Computed values

Ga2Rh5Sb (Pbam) was studied in r2SCAN meta-GGA, where its N_4d(EF) of Rh in states/(eV·Rh atom) equals 1.03, its N_4s(EF) of Ga in states/(eV·Ga atom) equals 0.022, its N_4p(EF) of Ga in states/(eV·Ga atom) equals 0.059, its N_5s(EF) of Sb in states/(eV·Sb atom) equals 0.020 and its N_5p(EF) of Sb in states/(eV·Sb atom) equals 0.14.
Within r2SCAN meta-GGA, AgNi2Y2 (Cmmm) is found to have a N_4d(EF) of Y in states/(eV·Y atom) of 0.87, a N_3d(EF) of Ni in states/(eV·Ni atom) of 0.55 and a N_4d(EF) of Ag in states/(eV·Ag atom) of 0.060.
GaRhSc2 (Fm-3m) was studied in r2SCAN meta-GGA, where its N_3d(EF) of Sc in states/(eV·Sc atom) equals 0.46, its N_4d(EF) of Rh in states/(eV·Rh atom) equals 0.47, its N_4s(EF) of Ga in states/(eV·Ga atom) equals 0.041 and its N_4p(EF) of Ga in states/(eV·Ga atom) equals 0.35.
Within r2SCAN meta-GGA, ZnPtMn (P-62m) is found to have a N_3d(EF) of Mn in states/(eV·Mn atom) of 0.41, a N_5d(EF) of Pt in states/(eV·Pt atom) of 0.16 and a N_3d(EF) of Zn in states/(eV·Zn atom) of 0.010.
Co2ZrSi2 (I4/mmm) was studied in r2SCAN meta-GGA, where its N_4d(EF) of Zr in states/(eV·Zr atom) equals 0.67, its N_3d(EF) of Co in states/(eV·Co atom) equals 0.51 and its N_3p(EF) of Si in states/(eV·Si atom) equals 0.11.
Pt2PdTe2 (P-1) was studied in r2SCAN meta-GGA, where its N_4d(EF) of Pd in states/(eV·Pd atom) equals 0.27, its N_5d(EF) of Pt in states/(eV·Pt atom) equals 0.32, its N_5s(EF) of Te in states/(eV·Te atom) equals 0.044 and its N_5p(EF) of Te in states/(eV·Te atom) equals 0.37.
Pt4GaBi5 (C2/m) was studied in r2SCAN meta-GGA, where its N_5d(EF) of Pt in states/(eV·Pt atom) equals 0.23, its N_4s(EF) of Ga in states/(eV·Ga atom) equals 0.089, its N_4p(EF) of Ga in states/(eV·Ga atom) equals 0.24, its N_6s(EF) of Bi in states/(eV·Bi atom) equals 0.033 and its N_6p(EF) of Bi in states/(eV·Bi atom) equals 0.48.
Within r2SCAN meta-GGA, La3ScMg2 (P4/mmm) is found to have a N_5d(EF) of La in states/(eV·La atom) of 1.44, a N_4f(EF) of La in states/(eV·La atom) of 0.14 and a N_3d(EF) of Sc in states/(eV·Sc atom) of 1.35.
VLa3N5 (I4/mcm) was studied in r2SCAN meta-GGA, where its N_5d(EF) of La in states/(eV·La atom) equals 0.10, its N_4f(EF) of La in states/(eV·La atom) equals 0.063, its N_3d(EF) of V in states/(eV·V atom) equals 0.050 and its N_2p(EF) of N in states/(eV·N atom) equals 0.55.
Within r2SCAN meta-GGA, ZrCaAs2 (R-3m) is found to have a N_3d(EF) of Ca in states/(eV·Ca atom) of 0.072, a N_4d(EF) of Zr in states/(eV·Zr atom) of 0.19, a N_4s(EF) of As in states/(eV·As atom) of 0.001 and a N_4p(EF) of As in states/(eV·As atom) of 0.097.
Within r2SCAN meta-GGA, InNi4Sb12 (Im-3) is found to have a N_3d(EF) of Ni in states/(eV·Ni atom) of 0.67, a N_5s(EF) of In in states/(eV·In atom) of 0.042, a N_5p(EF) of In in states/(eV·In atom) of 0.38, a N_5s(EF) of Sb in states/(eV·Sb atom) of 0.096 and a N_5p(EF) of Sb in states/(eV·Sb atom) of 0.38.
Y8CO4N3 (R-3m) was studied in r2SCAN meta-GGA, where its N_4d(EF) of Y in states/(eV·Y atom) equals 0.40, its N_2p(EF) of C in states/(eV·C atom) equals 0.073, its N_2p(EF) of O in states/(eV·O atom) equals 0.051 and its N_2p(EF) of N in states/(eV·N atom) equals 0.048.
SmCoIn5 (P4/mmm) was studied in r2SCAN meta-GGA, where its N_5d(EF) of Sm in states/(eV·Sm atom) equals 0.38, its N_3d(EF) of Co in states/(eV·Co atom) equals 0.67, its N_5s(EF) of In in states/(eV·In atom) equals 0.033 and its N_5p(EF) of In in states/(eV·In atom) equals 0.18.
Zr4BBr6 (Pbam) was studied in r²SCAN+rVV10, where its N_4d(EF) of Zr in states/(eV·Zr atom) equals 0.75, its N_2p(EF) of B in states/(eV·B atom) equals 0.020 and its N_4p(EF) of Br in states/(eV·Br atom) equals 0.022.
PtMo5V6 (Immm) was studied in r2SCAN meta-GGA, where its N_3d(EF) of V in states/(eV·V atom) equals 0.45, its N_4d(EF) of Mo in states/(eV·Mo atom) equals 0.39 and its N_5d(EF) of Pt in states/(eV·Pt atom) equals 0.24.
Within r2SCAN meta-GGA, Al2CuY (R-3m) is found to have a N_4d(EF) of Y in states/(eV·Y atom) of 1.09, a N_3d(EF) of Cu in states/(eV·Cu atom) of 0.12 and a N_3p(EF) of Al in states/(eV·Al atom) of 0.32.
Within r2SCAN meta-GGA, Ti2InSr3O9 (P-3m1) is found to have a N_4d(EF) of Sr in states/(eV·Sr atom) of 0.029, a N_5s(EF) of In in states/(eV·In atom) of 0.00, a N_5p(EF) of In in states/(eV·In atom) of 0.010, a N_3d(EF) of Ti in states/(eV·Ti atom) of 0.006 and a N_2p(EF) of O in states/(eV·O atom) of 0.50.
AgTe3 (I4/mmm) was studied in r²SCAN+rVV10, where its N_4d(EF) of Ag in states/(eV·Ag atom) equals 0.11, its N_5s(EF) of Te in states/(eV·Te atom) equals 0.017 and its N_5p(EF) of Te in states/(eV·Te atom) equals 0.46.
CuPt6Pd5 (Immm) was studied in r2SCAN meta-GGA, where its N_4d(EF) of Pd in states/(eV·Pd atom) equals 1.51, its N_5d(EF) of Pt in states/(eV·Pt atom) equals 1.74 and its N_3d(EF) of Cu in states/(eV·Cu atom) equals 0.42.